Computed values

crystal, space group, system, measured, method, remark, result
rhombohedral Ta4V2Re4O29 (0001) surface, "R32, rhombohedral", -, -, "HSE06, as a correction to r2SCAN+rVV10", the crystal distorts in a learned potential, surface ionization energy (HSE06) 10.06 eV; E_vac − E_C (HSE06) 7.69 eV
tetragonal ZnGa2GeN4 (110) surface, "I-42m, tetragonal", -, -, "HSE06, as a correction to r2SCAN+rVV10", -, surface ionization energy (HSE06) 6.62 eV; E_vac − E_C (HSE06) 3.62 eV
galena (PbS), Fm-3m, (100) surface, "PbS (Fm-3m): surface ionisation energy 5 eV (photoemission threshold), surface electron affinity 4.6 eV (300 K)", "HSE06, as a correction to r2SCAN+rVV10", -, "surface ionization energy (HSE06) 4.18 eV; E_vac − E_CBM (HSE06, most stable face) 3.54 eV"
orthorhombic NiSO4 (nickelous sulfate), "Cmcm, orthorhombic", (011) surface plane, -, "HSE06, as a correction to r2SCAN+U+rVV10", -, "surface ionization energy (HSE06) 9.10 eV; E_vac − E_CBM (HSE06, most stable face) 4.03 eV"
MnAs2O6, P-31m, (10-11) surface, -, "HSE06, as a correction to r2SCAN+rVV10", about 1.6 eV less on a face of like energy, "surface ionization energy (HSE06) 7.82 eV; E_vac − E_CBM (HSE06, most stable face) 4.21 eV"